{"compound": "α-phosphorus(V) nitride", "space_group": "C2/c", "experiment": "P3N5 (phase not stated): formation enthalpy -71.4 kcal/mol, or -0.387 eV/atom (relative to white phosphorus)", "method": "HSE", "heat of formation [eV per atom]": -0.37}
{"compound": "LaUS3", "space_group": "Pnma", "method": "r²SCAN", "heat of formation [eV per atom]": -2.23}
{"compound": "MgCoFeO4", "space_group": "Imma", "method": "HSE", "heat of formation [eV per atom]": -1.87}
{"compound": "cristobalite-type boron arsenate", "method": "r2SCAN+rVV10", "heat of formation [eV per atom]": -1.86}
{"compound": "Nowotny–Juza LiCdN", "method": "PET-OMat-S (machine-learned potential)", "heat of formation [eV per atom]": 0.00}
{"compound": "Pt7In", "space_group": "Fm-3m", "method": "r²SCAN", "heat of formation [eV per atom]": -0.22}
{"compound": "Sc4NiAlSi4", "space_group": "Pmmn", "method": "r²SCAN", "heat of formation [eV per atom]": -0.79}
{"compound": "BiCdWO4(AsO4)", "space_group": "I-4", "method": "HSE", "heat of formation [eV per atom]": -1.56}
{"compound": "MgGa2Te4", "space_group": "R-3m", "method": "r2SCAN+rVV10", "heat of formation [eV per atom]": -0.55}
{"compound": "ZrSe2I2", "space_group": "C2/m", "method": "r2SCAN+rVV10", "heat of formation [eV per atom]": -1.04}
{"compound": "delafossite PdCrO2", "method": "r²SCAN", "heat of formation [eV per atom]": -1.69}
{"compound": "AgSi2P3", "space_group": "Imm2", "method": "r²SCAN", "heat of formation [eV per atom]": -0.16}